First-principles data

| crystal | space group | theory | result |
|---|---|---|---|
| NbMoS$_{4}$ | #160 | PBE+D3(BJ) | cell volume V (hexagonal axes, 18 atoms) 317.9 Å³ |
| Ba2MgF6 | I4/mmm | r2SCAN | cell volume V (Z = 2) 264.9 Å³ |
| Zr7P4O8 | P-1 | SevenNet-0 (machine-learned potential) | cell volume V 312.8 Å³; number of atoms in the cell 19 |
| MnO | #119 | HSE06 | cell volume V (Z = 2) 52.36 Å³ |
| Rb$_{3}$AgMg$_{2}$Cl$_{9}$ | #164 | r2SCAN+rVV10 | cell volume V 379.1 Å³; number of formula units Z 1 |
| Nb$_{3}$B$_{2}$ | #127 | PBE | cell volume V 127.2 Å³; number of atoms in the cell 10 |
| KMgBrCl$_{2}$ | #123 | r2SCAN | cell volume V 131.8 Å³; number of atoms in the cell 5 |
| NiCu$_{7}$ | #225 | r2SCAN | cell volume V 361.0 Å³; number of atoms in the cell 32; volume per atom 11.28 Å³ |
| As3 Ge1 Pa1 Rh6 | P-6m2, No. 187 | r2SCAN | cell volume V (11 atoms) 171.5 Å³ |
| In$_{5}$P$_{4}$Sb | #8 | PBEsol | cell volume V 540.2 Å³; number of formula units Z 2 |
| Hf2TaTiSi4 | Pm | SevenNet-0 (machine-learned potential) | cell volume V 129.6 Å³; number of formula units Z 1 |
| ilmenite-type MgSnO$_{3}$ | - | r2SCAN+D3(BJ)-ATM | cell volume V (hexagonal axes) 336.1 Å³; number of formula units Z 6; volume per atom 11.20 Å³ |
| NaTl$_{3}$Se$_{4}$ | #124 | r2SCAN | cell volume V (Z = 2) 445.9 Å³; volume per atom 27.87 Å³ |
| BaMgTe2O7 | Ama2 | SevenNet-0+D3(BJ) (machine-learned potential) | cell volume V (Z = 4) 630.4 Å³ |
| WGa$_{3}$ | #25 | PBEsol | cell volume V 61.16 Å³; number of formula units Z 1 |
| YNi2Al | Pmmn | r2SCAN | cell volume V (8 atoms) 133.5 Å³ |
| TiNbN$_{2}$ | #74 | PBEsol | cell volume V (32 atoms) 317.4 Å³; volume per atom 9.919 Å³ |
| ZrPtSe$_{3}$Te | #8 | r2SCAN+D3(BJ) | cell volume V 303.9 Å³; number of atoms in the cell 12; volume per atom 25.32 Å³ |
| Na$_{2}$PtI$_{6}$ | #225 | PBE | cell volume V 1416 Å³; number of formula units Z 4 |
| IrRhNi$_{2}$Al$_{4}$ | #166 | PET-OMat-S (machine-learned potential) | cell volume V (hexagonal axes) 311.8 Å³; number of formula units Z 3 |
| H$_{4}$Si$_{6}$CO$_{12}$ | #166 | r2SCAN | cell volume V (hexagonal axes) 2378 Å³; number of atoms in the cell 138; volume per atom 17.23 Å³ |
| FeCo$_{4}$Ni | #156 | EAM (force field) | cell volume V (Z = 1) 66.82 Å³ |
| TaW4TiN6 | P-6m2 | r2SCAN | cell volume V (12 atoms) 123.0 Å³; volume per atom 10.25 Å³ |
| C16H32In2N4 | P-1 | r2SCAN+rVV10 | cell volume V (54 atoms) 493.6 Å³ |
| MgV$_{3}$O$_{4}$ | #166 | r2SCAN+U | cell volume V (hexagonal axes, Z = 3) 236.4 Å³ |
| face-centered cubic Ta | - | revPBE | cell volume V (4 atoms) 76.30 Å³; volume per atom 19.08 Å³ |
| K5Na3S4 | P-43m | LDA | cell volume V 331.4 Å³; number of atoms in the cell 12 |
| Ta2Mo8Ge3Si3 | C2 | PBE | cell volume V (32 atoms) 486.0 Å³ |
| BaCeCl5 | C2/c | r2SCAN+U | cell volume V (28 atoms) 766.6 Å³; volume per atom 27.38 Å³ |
| Hf$_{5}$NbC$_{6}$ | #12 | PBE | cell volume V 295.0 Å³; number of formula units Z 2; volume per atom 12.29 Å³ |
| Hf$_{3}$TeSe | #63 | HSE06+D3(BJ) | cell volume V (Z = 4) 432.4 Å³; volume per atom 21.62 Å³ |
| Mn$_{4}$Pd$_{4}$Pt$_{5}$ | #87 | PET-OMat-S (machine-learned potential) | cell volume V 393.4 Å³; number of formula units Z 2 |